DFT results

When Ag₅SbSe₄ in No. 12 is calculated with DFT (r2SCAN), the unit cell volume (Z = 2) is 446.1 Å³.
We ran PET-OMat-S (machine-learned potential) on TaVPd₁₀ in No. 12 and found that its unit cell volume is 365.2 Å³ and its number of atoms in the cell is 24.
When NbW₂Ir₃ in No. 123 is calculated with DFT-PBEsol, the unit cell volume (6 atoms) is 90.04 Å³.
We ran DFT-PBE on silver indium sulfide in No. 39 (remark: doubtful: it relaxed to a cell whose proportions differ from the given one's by over 8%) and found that its unit cell volume is 813.4 Å³, its number of atoms in the cell is 32 and its volume per atom is 25.42 Å³.
We ran PET-OMat-S (machine-learned potential) on PdAuBi8 in C222 and found that its unit cell volume (Z = 2) is 589.9 Å³ and its volume per atom is 29.50 Å³.
We ran Stillinger-Weber (force field) on Hg₃Zn₂Te₅ in No. 44 and found that its unit cell volume is 628.9 Å³, its number of atoms in the cell is 20 and its volume per atom is 31.44 Å³.
We ran r2SCAN+rVV10 on In2Te in Pnma and found that its unit cell volume (12 atoms) is 386.2 Å³.
When Zr₅Ir₆In in No. 71 is calculated with DFT (r2SCAN), the unit cell volume (Z = 2) is 420.2 Å³ and the volume per atom is 17.51 Å³.
We ran SOGGA on Ti₄ZnPt in No. 65 and found that its unit cell volume (Z = 2) is 185.2 Å³ and its volume per atom is 15.43 Å³.
We ran DFT (r2SCAN) on Sr₃ZnSb₂O₉ in No. 164 and found that its unit cell volume (Z = 1) is 192.3 Å³.
We ran rev-vdW-DF2 on W₄S₃Se₅ in No. 6 and found that its unit cell volume (12 atoms) is 235.1 Å³ and its volume per atom is 19.59 Å³.
We ran rev-vdW-DF2 on IrTeI in F-43m and found that its unit cell volume (Z = 16) is 1428 Å³ and its volume per atom is 29.76 Å³.
We ran PBEsol+SOC on NbPt₃ in No. 221 and found that its unit cell volume (4 atoms) is 61.58 Å³.
When Er₄PrCo₆Sn₁₁ in No. 65 is calculated with DFT-PBE, the unit cell volume (44 atoms) is 920.5 Å³.
When GaAlAs₂ in No. 31 is calculated with DFT-PBEsol, the unit cell volume is 182.6 Å³ and the number of formula units Z is 2.
When GaAl₄P₂As₃ in No. 119 is calculated with DFT (LDA), the unit cell volume is 426.1 Å³, the number of formula units Z is 2 and the volume per atom is 21.31 Å³.